Calculated properties

Within DFT (PBE), Nb [I4/mmm] is found to have a volume of the unit cell of 36.80 Å³ and a number of atoms in the cell of 2.
Within r2SCAN+rVV10, LiTaOF4 [C2/c] is found to have a volume of the unit cell (28 atoms) of 356.7 Å³.
Within r2SCAN meta-GGA, Nb2TaCN2 [P3m1] is found to have a volume of the unit cell (6 atoms) of 66.21 Å³ and a volume per atom of 11.03 Å³.
Rb6ZnCl8 [R-3] was studied in r2SCAN+rVV10, where its volume of the unit cell (hexagonal axes) equals 1381 Å³, its number of formula units Z equals 3 and its volume per atom equals 30.69 Å³.
Within r2SCAN+D4, InSe [Pnnm] is found to have a volume of the unit cell (Z = 4) of 214.5 Å³.
Within r2SCAN meta-GGA, YCu2 [Imma] is found to have a volume of the unit cell of 212.3 Å³, a number of atoms in the cell of 12 and a volume per atom of 17.69 Å³.
Within DFT (PBE), Y2Hf3Os3Ir2 [P4mm] is found to have a volume of the unit cell (Z = 1) of 184.7 Å³.
BaAu4Sb2 [R-3m] was studied in MACE-MPA-0 (machine-learned potential), where its volume of the unit cell (hexagonal axes) equals 539.9 Å³ and its number of atoms in the cell equals 21.
CsRbGa2S4 [C2/c] was studied in r2SCAN meta-GGA, where its volume of the unit cell (64 atoms) equals 1770 Å³.
Within HSE06 hybrid DFT, Ga2B2AsPSb2 [C2] is found to have a volume of the unit cell (Z = 2) of 311.6 Å³.
Within r2SCAN+rVV10, Ba2SmInSe5 [Cmc21] is found to have a volume of the unit cell (36 atoms) of 1084 Å³.
Hf2SiGeO8 [I-4m2] was studied in SevenNet-l3i5 (machine-learned potential), where its volume of the unit cell equals 273.8 Å³ and its number of formula units Z equals 2.
Li7Cr2O6F3 [C2/m] was studied in r2SCAN meta-GGA, where its volume of the unit cell equals 296.6 Å³ and its number of formula units Z equals 2.
stannite-type Cu2HgSnSe4 was studied in GAM, where its volume of the unit cell (Z = 2) equals 438.2 Å³ and its volume per atom equals 27.39 Å³.
Yb2O2Se [P-3m1] was studied in GAM, where its volume of the unit cell equals 84.37 Å³, its number of atoms in the cell equals 5 and its volume per atom equals 16.87 Å³.
CdZnGeO4 [Imma] was studied in DFT (PBEsol), where its volume of the unit cell equals 327.2 Å³ and its number of formula units Z equals 4.
Zr4AsN4Br2 [R-3m] was studied in r2SCAN+rVV10, where its volume of the unit cell (hexagonal axes) equals 567.9 Å³, its number of atoms in the cell equals 33 and its volume per atom equals 17.21 Å³.
Within SOGGA11, InGa5P5Sb [P3m1] is found to have a volume of the unit cell of 272.7 Å³ and a number of formula units Z of 1.
Within r2SCAN meta-GGA, La3Si3Sb [Cmcm] is found to have a volume of the unit cell (Z = 20) of 3781 Å³ and a volume per atom of 27.01 Å³.
CaAl2S4 [I-4] was studied in HSE06 hybrid DFT, where its volume of the unit cell (14 atoms) equals 329.3 Å³.
Within PET-OMAD-S (machine-learned potential), TiSiC2 [P3m1] is found to have a volume of the unit cell (Z = 3) of 139.2 Å³ and a volume per atom of 11.60 Å³.
LiSr4Tl3 [R-3m] was studied in r2SCAN meta-GGA, where its volume of the unit cell (hexagonal axes, Z = 3) equals 818.9 Å³.
Na3ScSb2Se6 [C2/m] was studied in r2SCAN+rVV10, where its volume of the unit cell (24 atoms) equals 587.3 Å³.
ScAl2N3 [P63mc] was studied in r2SCAN meta-GGA, where its volume of the unit cell (Z = 2) equals 132.5 Å³.
NbI2 [I-4m2] was studied in optB86b-vdW, where its volume of the unit cell (Z = 12) equals 1433 Å³ and its volume per atom equals 39.81 Å³.
B2 CoAl [Pm-3m] was studied in MACE-MPA-0 (machine-learned potential), where its volume of the unit cell equals 23.16 Å³ and its number of atoms in the cell equals 2.
RhPtCo3Al10 [Pm] was studied in DFT (PBEsol), where its volume of the unit cell (Z = 1) equals 233.3 Å³.
Within r2SCAN meta-GGA, TaTi2SiC4 [P3m1] is found to have a volume of the unit cell (Z = 1) of 101.6 Å³.
Within PET-MAD-S 1.6 (machine-learned potential), Cd3HgSSe3 [Pm] is found to have a volume of the unit cell of 225.4 Å³ and a number of formula units Z of 1.
Within DFT (PBE), ZnAl2S4 [Fd-3m] is found to have a volume of the unit cell (56 atoms) of 1028 Å³ and a volume per atom of 18.35 Å³.
Within MACE-MPA-0 (machine-learned potential), AgSrLaTeO6 [F-43m] is found to have a volume of the unit cell (Z = 4) of 585.1 Å³.
Ir2VAl [Fm-3m] was studied in PET-OMat-S (machine-learned potential), where its volume of the unit cell equals 225.5 Å³, its number of atoms in the cell equals 16 and its volume per atom equals 14.10 Å³.